Compound, Space group, Method, Result
CrEuO₄, I4₁/amd, r²SCAN, electric field gradient Vzz at Cr -3.93 ×10²¹ V/m²; chromium electric field gradient (EFG) asymmetry parameter 0.00; magnitude of the Cr quadrupole coupling constant 14.3 MHz; position of the highest-frequency peak in the chromium NQR spectrum 7.13 MHz; electric field gradient Vzz at O 3.57 ×10²¹ V/m²; oxygen electric field gradient (EFG) asymmetry parameter 0.00
VRh4Zn3, R-3m, r²SCAN, electric field gradient Vzz at V -0.42 ×10²¹ V/m²; vanadium electric field gradient (EFG) asymmetry parameter 0.00; magnitude of the V quadrupole coupling constant 0.530 MHz; position of the highest-frequency peak in the vanadium NQR spectrum 0.114 MHz
SnTlBr₅, C2/c, r2SCAN+rVV10, electric field gradient Vzz at Tl -7.73 ×10²¹ V/m²; thallium electric field gradient (EFG) asymmetry parameter 0.56; electric field gradient Vzz at Sn 15.3 ×10²¹ V/m²; tin electric field gradient (EFG) asymmetry parameter 0.36
beta-BaZrP₂O₈, -, r²SCAN, electric field gradient Vzz at Ba -1.88 ×10²¹ V/m²; barium electric field gradient (EFG) asymmetry parameter 0.00; magnitude of the Ba quadrupole coupling constant 10.7 MHz; position of the highest-frequency peak in the barium NQR spectrum 5.36 MHz; electric field gradient Vzz at Zr -4.10 ×10²¹ V/m²; zirconium electric field gradient (EFG) asymmetry parameter 0.00
CrY₂Tl₃Se₆, C2/m, r2SCAN+rVV10, electric field gradient Vzz at Y 2.04 ×10²¹ V/m²; yttrium electric field gradient (EFG) asymmetry parameter 0.48; electric field gradient Vzz at Cr 1.39 ×10²¹ V/m²; chromium electric field gradient (EFG) asymmetry parameter 0.67; magnitude of the Cr quadrupole coupling constant 5.05 MHz; position of the highest-frequency peak in the chromium NQR spectrum 2.71 MHz
Ni₉MoSc₂, P4/mmm, r²SCAN, electric field gradient Vzz at Sc -0.08 ×10²¹ V/m²; scandium electric field gradient (EFG) asymmetry parameter 0.00; magnitude of the Sc quadrupole coupling constant 0.449 MHz; position of the highest-frequency peak in the scandium NQR spectrum 0.096 MHz; electric field gradient Vzz at Mo 2.16 ×10²¹ V/m²; molybdenum electric field gradient (EFG) asymmetry parameter 0.00
PdAu2Ga3, Pmc21, r²SCAN, electric field gradient Vzz at Pd -3.15 ×10²¹ V/m²; palladium electric field gradient (EFG) asymmetry parameter 0.45; magnitude of the Pd quadrupole coupling constant 50.2 MHz; position of the highest-frequency peak in the palladium NQR spectrum 14.5 MHz
Fr₆IBr₅, C2/m, r2SCAN+rVV10, electric field gradient Vzz at I -0.61 ×10²¹ V/m²; iodine electric field gradient (EFG) asymmetry parameter 0.02; magnitude of the I quadrupole coupling constant 10.2 MHz; position of the highest-frequency peak in the iodine NQR spectrum 3.06 MHz
Bi₄SnCa₂, I4/mmm, r2SCAN+rVV10, electric field gradient Vzz at Bi -62.3 ×10²¹ V/m²; bismuth electric field gradient (EFG) asymmetry parameter 0.98; magnitude of the Bi quadrupole coupling constant 636 MHz; position of the highest-frequency peak in the bismuth NQR spectrum 97.2 MHz
AlZn₂Ti, P4/mmm, r²SCAN, electric field gradient Vzz at Ti 0.29 ×10²¹ V/m²; titanium electric field gradient (EFG) asymmetry parameter 0.00; magnitude of the Ti quadrupole coupling constant 1.70 MHz; position of the highest-frequency peak in the titanium NQR spectrum 0.365 MHz; electric field gradient Vzz at Zn 4.39 ×10²¹ V/m²; zinc electric field gradient (EFG) asymmetry parameter 0.28
LaGeS3, Pna21, r²SCAN, electric field gradient Vzz at La 7.59 ×10²¹ V/m²; lanthanum electric field gradient (EFG) asymmetry parameter 0.74; magnitude of the La quadrupole coupling constant 37.8 MHz; position of the highest-frequency peak in the lanthanum NQR spectrum 7.62 MHz; electric field gradient Vzz at Ge 4.77 ×10²¹ V/m²; germanium electric field gradient (EFG) asymmetry parameter 0.88
PtCoHf₄, I422, r²SCAN, electric field gradient Vzz at Co -3.26 ×10²¹ V/m²; cobalt electric field gradient (EFG) asymmetry parameter 0.11
Ta₆TiCs₂O₁₈, P-3m1, r²SCAN, electric field gradient Vzz at Cs 0.21 ×10²¹ V/m²; cesium electric field gradient (EFG) asymmetry parameter 0.00; magnitude of the Cs quadrupole coupling constant 0.018 MHz; position of the highest-frequency peak in the cesium NQR spectrum 0.004 MHz; electric field gradient Vzz at Ti -0.037 ×10²¹ V/m²; titanium electric field gradient (EFG) asymmetry parameter 0.00
C9H16BF4FeN5O3, Cc, r2SCAN+rVV10, electric field gradient Vzz at Fe -1.24 ×10²¹ V/m²; iron electric field gradient (EFG) asymmetry parameter 0.66; electric field gradient Vzz at B -0.076 ×10²¹ V/m²; boron electric field gradient (EFG) asymmetry parameter 0.98; magnitude of the B quadrupole coupling constant 0.074 MHz; position of the highest-frequency peak in the boron NQR spectrum 0.043 MHz
GdLaCs₂S₄, P-3m1, r2SCAN+rVV10, electric field gradient Vzz at Cs -15.8 ×10²¹ V/m²; cesium electric field gradient (EFG) asymmetry parameter 0.00; magnitude of the Cs quadrupole coupling constant 1.31 MHz; position of the highest-frequency peak in the cesium NQR spectrum 0.280 MHz; electric field gradient Vzz at La 4.06 ×10²¹ V/m²; lanthanum electric field gradient (EFG) asymmetry parameter 0.00
SnAuYS₃, Pnma, r²SCAN, electric field gradient Vzz at Y 5.55 ×10²¹ V/m²; yttrium electric field gradient (EFG) asymmetry parameter 0.12; electric field gradient Vzz at Sn -9.44 ×10²¹ V/m²; tin electric field gradient (EFG) asymmetry parameter 0.83